With r2SCAN+rVV10, we obtain for Pnma NiSi(001) on Fdd2 Ba3P4(010), fit 2 a shortest interatomic distance across the interface of 2.29 Å and an interface dipole of 1.91 eV.
With r2SCAN+rVV10, we obtain for R-3m Pt2Te3(0001) on Pnma YCuS2(001) a shortest interatomic distance across the interface of 2.55 Å and an interface dipole of -0.26 eV.
Calculations on P6/mmm YSi2(10-10) on Fm-3m BaO(100) with r2SCAN+rVV10 yield a shortest interatomic distance across the interface of 1.84 Å and an interface dipole of 3.64 eV.
With r2SCAN+rVV10, we obtain for Mn2Au(001) (I4/mmm) grown on Ag3PS4(100) (Pmn2_1), coincidence cell 2 a shortest interatomic distance across the interface of 2.31 Å and an interface dipole of -1.28 eV.